First-principles data

crystal	space group	theory	result
WTc2O6	P42/mnm	r²SCAN+U	total magnetic moment 0.00 μB/formula unit
cubic perovskite thallium manganese fluoride	-	r2SCAN	total spin moment per formula unit 0.00 μB
BaCrFeO4	Cm	PBE+U	total spin moment 0.00 μB per formula unit
Mn3HgTe4	P1	HSE12s	total spin moment 0.00 μB/formula unit